crystal; space group; method; remark; mixing enthalpy with respect to P21/m SrClBr and P21/m CaClBr [meV atom⁻¹]
ordered Sr0.5Ca0.5ClBr; P-1; r2SCAN+SOC; doubtful: it includes the strain energy of another functional's geometry; 3.981